According to DFT-r2SCAN, lutetium copper oxide (LuCu6O8) in Fm-3m, No. 225 has a density of electronic states at εF of 0.094 per eV per atom.
At the DFT-r2SCAN level, CaYMn4Ge4 in P4/mmm shows a density of electronic states at εF of 0.28 per eV per atom.